1. WMoTe2Se2 (space group P-6m2, hexagonal), tellurium vacancy defect, in the growth that favours it most: r²SCAN+rVV10 with HSE06 band edges (remark: further charges may be stable) formation energy (EF = Eg/2) 1.88 eV
2. CaTe2 (space group Pa-3, cubic), tellurium vacancy defect, in the growth that favours it most: r²SCAN+rVV10 with HSE06 band edges (remark: further charges may be stable) formation energy (EF = Eg/2) 0.88 eV
3. two-layer pseudowollastonite (CaSiO3), oxygen interstitial, in the growth that favours it most: r²SCAN with HSE06 band edges formation energy (EF = Eg/2) 1.16 eV
4. Cu2MgSnTe4 (space group I-42m), interstitial H, in the growth that favours it most: r²SCAN+rVV10 with HSE06 band edges formation energy (EF = Eg/2) 1.75 eV
5. BiRuSe (space group P21/c, monoclinic), substitutional oxygen on the selenium site, in the growth that favours it most: r²SCAN with HSE06 band edges (remark: further charges may be stable) formation energy (EF = Eg/2) 2.20 eV
6. AgNb3O8 (space group Ibam, orthorhombic), substitutional strontium on the silver site, in equilibrium with the phases into which the crystal would decompose: r²SCAN with HSE06 band edges (remark: further charges may be stable) formation energy (EF = Eg/2) 0.28 eV
7. MgZnSe2 (space group Pna21, orthorhombic), selenium interstitial, in the growth that favours it most: r²SCAN+rVV10 with HSE06 band edges formation energy (EF = Eg/2) 1.72 eV
8. cubic antiperovskite Ca3GeO (space group Pm-3m, cubic), substitutional nitrogen on the germanium site, in the growth that favours it most: r²SCAN with HSE06 band edges formation energy (EF = Eg/2) 2.88 eV
9. alpha-quartz SiO2 (space group P3221), Al on Si's site, in the growth that favours it most: r²SCAN with HSE06 band edges (remark: further charges may be stable) formation energy (EF = Eg/2) 0.38 eV
10. Ca2V2O7 (space group C2/m, monoclinic), substitutional lithium on the calcium site, in the growth that favours it most: r²SCAN with HSE06 band edges formation energy (EF = Eg/2) 1.04 eV
11. Zn2SiO4 (space group I-42d, tetragonal), substitutional lithium on the zinc site, in the growth that favours it most: r²SCAN with HSE06 band edges (remark: further charges may be stable) formation energy (EF = Eg/2) 0.92 eV
12. Bi2O2Se (space group C2/c, monoclinic), oxygen on the selenium site, in the growth that favours it most: r²SCAN+rVV10 with HSE06 band edges (remark: further charges may be stable) formation energy (EF = Eg/2) 0.62 eV
13. PdP2 (space group C2/c, monoclinic), substitutional sulfur on the phosphorus site, in the growth that favours it most: r²SCAN with HSE06 band edges (remark: further charges may be stable) formation energy (EF = Eg/2) 0.49 eV
14. Y2O2Te (space group I4/mmm, tetragonal), hydrogen interstitial, in the growth that favours it most: r²SCAN with HSE06 band edges formation energy (EF = Eg/2) 1.39 eV
15. Bi3Ga5O12 (space group Ia-3d, cubic), gallium vacancy defect, site 24d at 0.38 0 0.25, in the growth that favours it most: r²SCAN with HSE06 band edges formation energy (EF = Eg/2) -0.35 eV
16. C17H17NO4Zn (space group C2), C vacancy, site 4c at 0.02 0.75 0.28, in equilibrium with the phases into which the crystal would decompose: r²SCAN+rVV10 with HSE06 band edges formation energy (EF = Eg/2) 0.76 eV
17. GaAlF6 (space group R-3), F vacancy, in the growth that favours it most: r²SCAN with HSE06 band edges formation energy (EF = Eg/2) 0.33 eV
18. Mg5CdO6 (space group C2/m, monoclinic), substitutional lithium on the magnesium site, site 4h at 0 0.17 0.5, in the growth that favours it most: r²SCAN with HSE06 band edges (remark: further charges may be stable) formation energy (EF = Eg/2) -0.47 eV
19. Cd4TeSe2S (space group I-42m, tetragonal), substitutional indium on the cadmium site, in the growth that favours it most: r²SCAN+rVV10 with HSE06 band edges formation energy (EF = Eg/2) -0.34 eV
20. SrCuAs (space group P63/mmc, hexagonal), substitutional magnesium on the copper site, in the growth that favours it most: r²SCAN with HSE06 band edges formation energy (EF = Eg/2) 1.29 eV
21. MgHgSi2P4 (space group I-4), Tb on Hg's site, in the growth that favours it most: r²SCAN with HSE06 band edges formation energy (EF = Eg/2) 1.54 eV
22. In3AlSb4 (space group I-42m, tetragonal), substitutional erbium on the indium site, site 2a at 0 0 0, in the growth that favours it most: r²SCAN+rVV10 with HSE06 band edges formation energy (EF = Eg/2) 1.61 eV
23. Tm4O4(BO3)Cl (space group P21/c, monoclinic), substitutional europium on the thulium site, site 4e at 0.32 0.61 0.78, in the growth that favours it most: r²SCAN with HSE06 band edges formation energy (EF = Eg/2) 0.13 eV
24. AuAsO4 (space group C2/c, monoclinic), substitutional silicon on the arsenic site, in equilibrium with the phases into which the crystal would decompose: r²SCAN with HSE06 band edges formation energy (EF = Eg/2) 2.00 eV
25. CuAu-ordered InGaP2 (space group P-4m2, tetragonal), phosphorus on the gallium site, in the growth that favours it most: r²SCAN with HSE06 band edges formation energy (EF = Eg/2) 1.79 eV
26. 1T-SnSe2 (space group P-3m1, trigonal), substitutional nickel on the tin site, in the growth that favours it most: r²SCAN+rVV10 with HSE06 band edges formation energy (EF = Eg/2) 0.61 eV
27. HfZrO4 (space group Cmmm, orthorhombic), substitutional chromium on the zirconium site, in the growth that favours it most: r²SCAN with HSE06 band edges formation energy (EF = Eg/2) 0.10 eV
28. Ba3ZnPtO6 (space group R-3c), Pt vacancy, in the growth that favours it most: r²SCAN with HSE06 band edges (remark: further charges may be stable) formation energy (EF = Eg/2) 0.40 eV
29. C14H13N5O5 (space group P-1, triclinic), carbon vacancy defect, site 2i at 0.16 0.5 0.23, in equilibrium with the phases into which the crystal would decompose: r²SCAN+rVV10 with HSE06 band edges (remark: Its formation energy is below zero at every Fermi level, so either the crystal takes up this defect in bulk, or a competing phase that would limit it isn't listed) formation energy (EF = Eg/2) -0.24 eV
30. BaAgScS3 (space group Pnma, orthorhombic), silver vacancy defect, in the growth that favours it most: r²SCAN with HSE06 band edges (remark: further charges may be stable) formation energy (EF = Eg/2) -0.06 eV
31. MgGa4O7 (space group C2/c, monoclinic), substitutional nitrogen on the oxygen site, site 8f at 0.2 0.44 0.06, in the growth that favours it most: r²SCAN with HSE06 band edges (remark: further charges may be stable) formation energy (EF = Eg/2) 2.30 eV
32. TaI2Cl2 (space group Immm, orthorhombic), chlorine vacancy defect, in equilibrium with the phases into which the crystal would decompose: r²SCAN+rVV10 with HSE06 band edges formation energy (EF = Eg/2) 0.92 eV